Within r2SCAN+rVV10, CsCl-type AuTm is found to have a unit cell volume of 42.94 Å³ and a number of formula units Z of 1.

In4Se3S (P3m1) was studied in r2SCAN+rVV10, where its cell volume equals 230.5 Å³, its number of formula units Z equals 1 and its volume per atom equals 28.81 Å³.

Within MACE-MPA-0 (machine-learned potential), BeZnSe2 (R3m) is found to have a cell volume (hexagonal axes) of 247.8 Å³ and a number of atoms in the cell of 12.

Ge3N8Si3 (R-3m) was studied in DFT-PBE, where its volume of the conventional unit cell (hexagonal axes, 42 atoms) equals 391.6 Å³ and its volume per atom equals 9.324 Å³.

O2Sn (P3_221) was studied in DFT (LDA), where its unit cell volume equals 138.8 Å³, its number of formula units Z equals 3 and its volume per atom equals 15.42 Å³.

Within DFT-HSE06, CaLiPdZn (R3m) is found to have a volume of the unit cell (hexagonal axes) of 251.5 Å³, a number of atoms in the cell of 12 and a volume per atom of 20.95 Å³.

Within MACE-MPA-0 (machine-learned potential), Cd3CuO4 (C2/m) is found to have a volume of the conventional unit cell (16 atoms) of 204.6 Å³.

O4SnZr (C2/c) was studied in SevenNet-l3i5 (machine-learned potential), where its cell volume (24 atoms) equals 286.8 Å³ and its volume per atom equals 11.95 Å³.

Within DFT-r2SCAN, HoPdSc (Pnma) is found to have a unit cell volume (Z = 4) of 269.6 Å³.

Within DFT-HSE06, WRh (Pmma) is found to have a cell volume V (4 atoms) of 57.77 Å³ and a volume per atom of 14.44 Å³.

Within DFT-r2SCAN, HfSi2Zr (P4/mmm) is found to have a cell volume V of 77.47 Å³ and a number of formula units Z of 1.

Within DFT-PBEsol, CdO (Fm-3m) is found to have a volume of the unit cell of 104.3 Å³ and a number of formula units Z of 4.